DFT results

Formula; Symmetry; Theory; Remark; Result
BeHg₃Te₄; #121; r²SCAN+SOC; -; "unit cell volume 502.4 Å³; number of formula units Z 2; volume per atom 31.40 Å³"
Hf₆Co₈Be₁₅; #225; r2SCAN; -; "volume of the unit cell 1324 Å³; number of atoms in the cell 116"
Sc2InAlN4; P4/mmm; PET-OMAD-S (machine-learned potential); -; "unit-cell volume 87.63 Å³; number of atoms in the cell 8"
Ba₂Pt₄Zn₃In; #115; r2SCAN; -; "unit cell volume 214.5 Å³; number of atoms in the cell 10"
Ba₂LaRuO₆; #148; PET-OMat-S+D3(BJ) (machine-learned potential); -; conventional cell volume (hexagonal axes, Z = 3) 472.7 Å³
MoTe₂; #187; rev-vdW-DF2; -; unit cell volume (9 atoms) 236.3 Å³
MnAl2; P4/mmm; r2SCAN; doubtful; "cell volume 48.99 Å³; number of formula units Z 1"
In₂NbO₅; #8; r2SCAN; -; unit cell volume (Z = 8) 876.2 Å³
Al₇As₂Sb₅; #160; r2SCAN; -; unit cell volume (hexagonal axes, Z = 3) 1156 Å³
Cu2MgV2O8; C2/m; r2SCAN; -; unit cell volume (26 atoms) 290.9 Å³
Tl2Ag2SiS4; Ibam; r2SCAN; -; "conventional cell volume 860.0 Å³; number of formula units Z 4"
Pb₃ZnSe₄; #166; GFN1-xTB (tight binding); -; volume of the conventional unit cell (hexagonal axes, 24 atoms) 598.0 Å³
ordered Sn₀.₄Ge₀.₆Te; #160; r²SCAN+rVV10; -; "unit cell volume (hexagonal axes, 30 atoms) 872.1 Å³; volume per atom 29.07 Å³"
Ba₂Nb₃SbO₁₂; #1; r2SCAN; -; "volume of the unit cell 249.8 Å³; number of atoms in the cell 18"
RbKSc₂S₄; #187; LDA; -; unit cell volume (8 atoms) 176.6 Å³
Mg₂PtAg; #123; r2SCAN; -; "unit-cell volume (4 atoms) 67.12 Å³; volume per atom 16.78 Å³"
YCrNbO₇; #2; r²SCAN+rVV10; -; volume of the conventional unit cell (Z = 2) 252.6 Å³
RuICl7; C2; r²SCAN+rVV10; -; "cell volume 983.5 Å³; number of atoms in the cell 36"
K₈Au₄P₂BiSb; #44; PBEsol; -; "unit cell volume 984.8 Å³; number of atoms in the cell 32"
Nd₆ScMg₂₂; #160; r2SCAN; -; "unit cell volume (hexagonal axes) 2259 Å³; number of formula units Z 3"
Ni₃AgCu₂Sn₂; #25; PET-OMat-S (machine-learned potential); -; "conventional cell volume 115.1 Å³; number of formula units Z 1"
WSe₃; #14; PET-OMAD-S (machine-learned potential); -; "volume of the unit cell (Z = 4) 353.3 Å³; volume per atom 22.08 Å³"
Zn₃P₂; #224; PBEsol; -; "cell volume V (10 atoms) 177.5 Å³; volume per atom 17.75 Å³"
V5FeIr4; P4/mmm; r2SCAN; -; "volume of the unit cell 133.8 Å³; number of formula units Z 1"